Computed values

Calculations on LaMnPN in P4/nmm, #129 with r²SCAN yield a G of 96.3 GPa, an E-modulus of 241 GPa, a Poisson ratio of 0.25, a density of 6.62 g/cm3, a bulk modulus under hydrostatic loading of 160 GPa and a universal anisotropy of 0.23.
With optPBE-vdW, we obtain for HfW2Si2C5 in R3m (remark: doubtful: the average over energy may be far from the value at the Fermi level itself, and can even change the other way) a DOS within ~0.2 eV of EF of 0.348 states/eV per atom.